We ran MPB, on r2SCAN with the gap of HSE06 on CaSnO3 (space group R-3) and found that its minimum center-to-center spacing of two waveguides at a wavelength of 450 nm is 983 nm.

We ran r²SCAN on Ca2ZnBiN (space group P4/mmm) and found that its DOS at EF is 0.11 per eV per atom.

When rhombohedral AuKI2 (space group R-3m) is calculated with HSE06, the calculated min. direct gap is 4.48 eV, the calculated energy gap including spin-orbit interaction is 3.67 eV and the calculated direct gap Eg,dir with spin-orbit coupling included is 4.12 eV.

We ran r²SCAN on orthorhombic Cr5V (space group Cmmm) and found that its Cr–Cr nearest-neighbor distance is 2.55 angstrom and its nearest-neighbour bond length d(V–Cr) is 2.56 angstrom.

We ran r2SCAN+rVV10 on amorphous Si41Ge17Te42 (remark: a learned potential made the glass; this method failed its lab check; its conductivities tend to be low) and found that its Allen–Feldman thermal conductivity κAF at 300 K is 0.162 W/m·K and its thermal diffusivity κ/(ρc) at 300 K is 0.126 mm²/s.

We ran MACE-MPA-0+D3(BJ) (machine-learned potential) on monoclinic YHOSe (space group P2_1/m) (biaxially strained by -4.5% in the (001) plane) and found that its lowest optical-branch frequency at the BZ center (negative for an imaginary mode) is 81.96 cm⁻¹.

When monoclinic Cd3LiRbO4 (space group Cm) (under uniaxial strain of -0.5% in the [010] direction) is calculated with HSE06, the lattice parameter a is 12.03 angstrom, the b lattice parameter is 3.663 angstrom, the c is 8.727 angstrom, the density ρ is 5.846 g/cc, the average nearest-neighbour interatomic distance is 2.179 angstrom and the minimum first-shell distance around Li is 1.975 angstrom.

We ran PBEsol on trigonal Zn5MgS5Se (space group P3m1) (remark: without LO-TO splitting) and found that its highest optical phonon frequency at Γ is 392 cm⁻¹.

When monoclinic Sn5Rb6I6F10 (space group C2/m) is calculated with r2SCAN+rVV10, the linear pressure coefficient of Eg is -66.5 meV/GPa, the calculated dE_g/d ln V is 1.19 eV, the calculated dE_g^dir/d ln V is 1.19 eV and the bulk modulus (K) is 18.0 GPa.

When La2SiO5 (P21/c) is measured, the optical gap is 4.94 eV (undoped, indirect Tauc plot, diffuse reflectance). We ran HSE06 on monoclinic La2SiO5 (space group P2_1/c) and found that its calculated electronic band gap is 6.2 eV.

We ran r2SCAN+U on trigonal SnCrSbO6 (space group P-31c) and found that its separation of the two highest valence bands in the VBM spin channel is 0.02 eV.

We ran r2SCAN+U+rVV10 on Cu2ICl3 (space group Pm) and found that its average partial charge on copper by Bader partitioning is 0.86 e, its average partial charge on iodine by Bader partitioning is -0.13 e and its average partial charge on chlorine by Bader partitioning is -0.53 e.